Computed values

* CrVW in #107: hybrid DFT (HSE06) cell volume (6 atoms) 79.81 Å³, volume per atom 13.30 Å³
* Al<sub>3</sub>NiPtRh in #99: r2SCAN+rVV10 unit-cell volume (6 atoms) 78.27 Å³